Computed values

| Compound | Space group | Case | Theory | Calculated bandgap [eV] |
|---|---|---|---|---|
| Cs2KLa3TeSe5 | Cm | - | HSE06 | 2.83 |
| HgZrPd | P4/nmm | - | optB88-vdW | 0.00 |
| Sr4Ba3O7 | Immm | uniaxial strain ∥ [001]: -2.4% | PBEsol0+SOC | 4.41 |
| WCoNi2 | I4/mmm | (100) surface, 7.0 Å film | HSE06 | 0.00 |
| AgLi2NaI4 | I-42m | - | HSE06 | 4.23 |
| Ga2InTeSe2 | P3m1 | +2% (0001) biaxial strain | HSE06+D3 | 0.61 |
| ZrK4Te4 | P2_1/c | - | HSE06 | 2.84 |
| AgZr2Hf | P4/mmm | - | GGA-PBEsol | 0.00 |
| ThCo2Ge2 | I4/mmm | - | r²SCAN | 0.00 |
| Ga4NP2As | I-42m | - | r²SCANh | 1.64 |
| vacancy-ordered double perovskite PbCs2Cl6 | - | - | CAM-B3LYP | 5.65 |
| MnLi4Si2S7 | Cc | - | HSE06 | 4.17 |
| InSbS | C2/m | sheet, 4 layers | optB86b-vdW | 1.10 |
| Co3ScB2 | P6/mmm | - | r²SCAN | 0.00 |
| KIO2Cl2 | Cmcm | - | HSE06 | 4.52 |
| AlBa2H7 | C2/c | - | HSE06 | 4.00 |